DFT-PBEsol gives La8P3NS3 [R-3m] a volume of the conventional unit cell (hexagonal axes, 45 atoms) of 1188 Å³.

DFT-r2SCAN gives Nb₅P₆Ta [No. 146] a volume of the conventional unit cell (hexagonal axes, 36 atoms) of 713.5 Å³ and a volume per atom of 19.82 Å³.

DFT-r2SCAN predicts that Cs4Ag2PAs [Amm2] has a volume of the conventional unit cell of 577.8 Å³, a number of formula units Z of 2 and a volume per atom of 36.12 Å³.

r2SCAN+rVV10 predicts that Ag₂CdS₃SeSn [No. 7] has a volume of the conventional unit cell of 400.2 Å³ and a number of atoms in the cell of 16.

rev-vdW-DF2 gives Hf₂Pt₂S₁₀V [No. 164] a volume of the conventional unit cell (Z = 1) of 296.0 Å³.

DFT-r2SCAN gives AlCSiY₂ [No. 123] a volume of the conventional unit cell of 94.71 Å³ and a number of atoms in the cell of 5.

MACE-MPA-0 (machine-learned potential) gives AgAlCu₂ [No. 123] a volume of the conventional unit cell of 56.20 Å³, a number of formula units Z of 1 and a volume per atom of 14.05 Å³.

DFT-r2SCAN predicts that Co₂FeSe₄ [No. 12] has a volume of the conventional unit cell (Z = 2) of 244.2 Å³.

DFT-PBEsol gives LaLuO₃ [No. 156] a volume of the conventional unit cell (Z = 1) of 71.73 Å³ and a volume per atom of 14.35 Å³.

DFT-PBEsol predicts that InLaSe3 [P21/m] has a volume of the conventional unit cell (Z = 2) of 285.3 Å³ and a volume per atom of 28.53 Å³.

DFT-PBEsol gives CsK₃O₄Tl₄ [No. 1] a volume of the conventional unit cell of 293.6 Å³ and a number of formula units Z of 1.

r2SCAN+D3(BJ) predicts that Mo₃S₆Se₄W₂ [No. 8] has a volume of the conventional unit cell of 570.0 Å³ and a number of formula units Z of 2.

BEEF-vdW predicts that Cu₂SiTe₃ [No. 8] has a volume of the conventional unit cell (Z = 2) of 329.1 Å³.

DFT (LDA) gives GeSi₄Sn₅ [No. 44] a volume of the conventional unit cell of 520.5 Å³, a number of formula units Z of 2 and a volume per atom of 26.03 Å³.

DFT-r2SCAN predicts that Bi₄Sc₅Se [No. 87] has a volume of the conventional unit cell of 517.1 Å³ and a number of atoms in the cell of 20.

DFT-PBEsol predicts that GeMgO₃ [No. 12] has a volume of the conventional unit cell (Z = 4) of 217.6 Å³.